formula & symmetry & functional & strontium 4d density of states at the Fermi energy per eV per strontium atom & titanium 3d density of states at the Fermi energy per eV per titanium atom & oxygen 2p density of states at the Fermi energy per eV per oxygen atom \\
\hline
Sr$_4$MgTi$_3$O$_{12}$ & Im$\bar{3}$m & r²SCAN & 0.034 & 0.034 & 0.57 \\